Calculated properties

Within SevenNet-l3i5 (machine-learned potential), Pt3Ni5Ge3Si5 (Pm) is found to have a cell volume V of 222.3 Å³ and a number of formula units Z of 1. Within MACE-MPA-0 (machine-learned potential), La1 Mn1 O3 (#127) is found to have a cell volume V of 124.6 Å³ and a number of atoms in the cell of 10. Within r2SCAN, In2 La1 Sn2 (#63) is found to have a cell volume V (20 atoms) of 547.2 Å³. Within HSE12, Mg4CuAl (I422) is found to have a cell volume V of 236.2 Å³ and a number of atoms in the cell of 12. MgHfNi2 (Fm-3m) was studied in SevenNet-0 (machine-learned potential), where its cell volume V equals 238.1 Å³, its number of formula units Z equals 4 and its volume per atom equals 14.88 Å³. Within r2SCAN, Ir2 Si2 Th1 (#129) is found to have a cell volume V (10 atoms) of 173.3 Å³. Ca1 Ge2 Zn2 (#139) was studied in r2SCAN, where its cell volume V equals 191.8 Å³ and its number of formula units Z equals 2. Within GFN1-xTB (tight binding), TaSi4C5 (R3m) is found to have a cell volume V (hexagonal axes, Z = 3) of 353.9 Å³ and a volume per atom of 11.80 Å³. Within AM05, Ag1 Cl1 Hg1 S1 (#51) is found to have a cell volume V (16 atoms) of 409.9 Å³. Within r2SCAN+U, As1 Fe2 O5 (#15) is found to have a cell volume V of 385.6 Å³ and a number of formula units Z of 4. C1 Se1 Ta2 Te1 (#156) was studied in LDA, where its cell volume V equals 86.93 Å³ and its number of formula units Z equals 1. B1 C1 Fe2 (#38) was studied in HSE06, where its cell volume V (8 atoms) equals 70.48 Å³. Within r2SCAN+SOC, Hf2 N1 Ti1 (#71) is found to have a cell volume V (8 atoms) of 129.6 Å³ and a volume per atom of 16.19 Å³. Ag1 Cu1 S4 Si1 Zn1 (#82) was studied in PBEsol, where its cell volume V (16 atoms) equals 300.4 Å³. Within PBEsol, Ba1 F1 La1 S2 (#129) is found to have a cell volume V (Z = 2) of 251.3 Å³. Within rSCAN, Cu3 Rb1 S1 Se1 (#156) is found to have a cell volume V (6 atoms) of 154.8 Å³ and a volume per atom of 25.80 Å³. Within r2SCAN+rVV10, Br6 K2 Ni1 (#225) is found to have a cell volume V of 1019 Å³ and a number of formula units Z of 4. Within PBEsol, Hg1 I3 P1 Zn2 (#6) is found to have a cell volume V of 223.9 Å³, a number of atoms in the cell of 7 and a volume per atom of 31.99 Å³. Within optB88-vdW, orthorhombic Ag2SO4 is found to have a cell volume V of 781.8 Å³ and a number of formula units Z of 8. Within N12, Pb2SnCd2Se5 (I4mm) is found to have a cell volume V of 525.5 Å³ and a number of formula units Z of 2. Fe1 Mg2 O6 Sb1 (#146) was studied in r2SCAN+U, where its cell volume V (hexagonal axes) equals 317.1 Å³, its number of formula units Z equals 3 and its volume per atom equals 10.57 Å³. Al2 Mg1 Ni2 O7 (#15) was studied in PBE+U, where its cell volume V equals 578.9 Å³ and its number of atoms in the cell equals 48. Mo2RhC (P63/mmc) was studied in r2SCAN+SOC, where its cell volume V equals 103.6 Å³ and its number of atoms in the cell equals 8. Al1 Ga1 In2 P4 (#8) was studied in CHGNet 0.3.0 (machine-learned potential), where its cell volume V equals 369.2 Å³ and its number of formula units Z equals 2.